Computed values

r²SCAN+U predicts that Fe2CuO2F4 in P4_2nm has a formation energy of -2.0 eV/atom.
HSE06 hybrid DFT gives NpPtBaO6 in P312 a computed least direct gap of 2.98 eV.